First-principles data

| Formula | Space group | Method | Reflectivity for light of wavelength 450 nm [%] | Reflectivity for light of wavelength 550 nm [%] | Reflectivity for light of wavelength 633 nm [%] | Reflectivity for light of wavelength 650 nm [%] |
|---|---|---|---|---|---|---|
| orthorhombic Fe3Rh | Immm | r2SCAN meta-GGA | 53 | 55 | 57 | 57 |
| tetragonal CaFeSn3 | I4mm | r2SCAN meta-GGA | 58 | 58 | 57 | 56 |
| rhombohedral Ba2Pd7 | R-3m | r2SCAN meta-GGA | 50 | 53 | 51 | 52 |
| tetragonal LaTiPt2Al | I-4m2 | r2SCAN meta-GGA | 53 | 53 | 53 | 52 |